Computed values

Q: What does r2SCAN meta-GGA give for tetragonal In3CuBa [I4mm, no. 107]?
A: The Ba 5d partial density of states at the Fermi level per eV per Ba atom is 0.49, the Cu 3d partial density of states at the Fermi level per eV per Cu atom is 0.093, the In 5s partial density of states at the Fermi level per eV per In atom is 0.058 and the In 5p partial density of states at the Fermi level per eV per In atom is 0.37.

Task: estimate the r2SCAN meta-GGA result for monoclinic SnAu2Ag4 [C2/m, no. 12].
Answer: Ag 4d partial density of states at the Fermi level per eV per Ag atom 0.037, Au 5d partial density of states at the Fermi level per eV per Au atom 0.054, Sn 5s partial density of states at the Fermi level per eV per Sn atom 0.087 and Sn 5p partial density of states at the Fermi level per eV per Sn atom 0.37

Q: What does r2SCAN meta-GGA give for tetragonal Mg4BaGe2 [P4_2/mnm, no. 136]?
A: The Ba 5d partial density of states at the Fermi level per eV per Ba atom is 0.66, the Ge 4s partial density of states at the Fermi level per eV per Ge atom is 0.028 and the Ge 4p partial density of states at the Fermi level per eV per Ge atom is 0.31.

Task: estimate the r2SCAN meta-GGA result for rhombohedral AlZn6CuBa2 [R-3m, no. 166].
Answer: Ba 5d partial density of states at the Fermi level per eV per Ba atom 0.87, Cu 3d partial density of states at the Fermi level per eV per Cu atom 0.087, Zn 3d partial density of states at the Fermi level per eV per Zn atom 0.009 and Al 3p partial density of states at the Fermi level per eV per Al atom 0.55

Task: estimate the r2SCAN meta-GGA result for tetragonal Pd6MnZr [P4/mmm, no. 123].
Answer: Zr 4d partial density of states at the Fermi level per eV per Zr atom 0.55, Mn 3d partial density of states at the Fermi level per eV per Mn atom 0.20 and Pd 4d partial density of states at the Fermi level per eV per Pd atom 0.52

Q: What does r2SCAN meta-GGA give for tetragonal AuCuO2 [I4_122, no. 98]?
A: The Cu 3d partial density of states at the Fermi level per eV per Cu atom is 0.33, the Au 5d partial density of states at the Fermi level per eV per Au atom is 0.43 and the O 2p partial density of states at the Fermi level per eV per O atom is 0.29.

Task: estimate the r2SCAN meta-GGA result for tetragonal Ir2RuHf [P4/mmm, no. 123].
Answer: Hf 5d partial density of states at the Fermi level per eV per Hf atom 0.57, Ru 4d partial density of states at the Fermi level per eV per Ru atom 1.37 and Ir 5d partial density of states at the Fermi level per eV per Ir atom 0.80

Task: estimate the r2SCAN meta-GGA result for monoclinic Sc3Y2S7 [C2/m, no. 12].
Answer: Y 4d partial density of states at the Fermi level per eV per Y atom 0.14, Sc 3d partial density of states at the Fermi level per eV per Sc atom 0.33 and S 3p partial density of states at the Fermi level per eV per S atom 0.020

Task: estimate the r2SCAN meta-GGA result for tetragonal RuRh2O6 [P4_2/mnm, no. 136].
Answer: Rh 4d partial density of states at the Fermi level per eV per Rh atom 0.60, Ru 4d partial density of states at the Fermi level per eV per Ru atom 0.53 and O 2p partial density of states at the Fermi level per eV per O atom 0.23

Task: estimate the r2SCAN meta-GGA result for Mn2MoAl [P4/mmm].
Answer: Mn 3d partial density of states at the Fermi level per eV per Mn atom 0.46, Mo 4d partial density of states at the Fermi level per eV per Mo atom 1.04 and Al 3p partial density of states at the Fermi level per eV per Al atom 0.17

Task: estimate the r2SCAN meta-GGA result for monoclinic Ga3ZnMg3 [C2/m, no. 12].
Answer: Zn 3d partial density of states at the Fermi level per eV per Zn atom 0.012, Ga 4s partial density of states at the Fermi level per eV per Ga atom 0.044 and Ga 4p partial density of states at the Fermi level per eV per Ga atom 0.46

Q: What does r2SCAN meta-GGA give for cubic Co2Mg3Si [Fd-3m, no. 227]?
A: The Co 3d partial density of states at the Fermi level per eV per Co atom is 0.93 and the Si 3p partial density of states at the Fermi level per eV per Si atom is 0.21.